First-principles data

Sr8Rh3IrO16 [#82] / r2SCAN / calculated band gap E_g of the nonmetallic spin channel: 1.08 eV
marcasite-type RuSb2 [#58], As substitutional on Sb, under the most favorable growth conditions for the defect / r²SCAN with HSE06 band edges / ΔH_f (E_F = E_VBM + E_g/2): 0.27 eV
YB6 [#221], (110) surface plane / r2SCAN / E_surf: 1.65 J m⁻²
Au(111)–LaAlO3(10−14) interface / r²SCAN+rVV10 (remark: this method failed a lab check: a work of adhesion's change between two substrates) / ideal work of separation (W_sep): 0.79 J m⁻² / metal–substrate work of adhesion W_a (not exceeding 2σ_metal): 0.79 J m⁻² / equilibrium contact angle: 111 degrees
ScPuS3 [#62] / r2SCAN / N_v at 300 K: 2.3e+20 per cm³ / spacing between the uppermost valence band and the next one of like spin: 0.00 eV / absolute VBM↑–VBM↓ separation: 0.85 eV
BaC8 [#191] / r2SCAN / volume per atom: 12.5 A^3/atom
SnSb4Se7 [#164] / r²SCAN+rVV10 / stiffness matrix element C11: 90.4 GPa / stiffness matrix element C12: 26.3 GPa / stiffness matrix element C13: 21.6 GPa / stiffness matrix element C33: 40.9 GPa / stiffness matrix element C44: 22.4 GPa / stiffness matrix element C14: 10.7 GPa
V5Rh4Pd [P4/mmm] / r2SCAN / density of electronic states at ε_F: 0.90 per eV per atom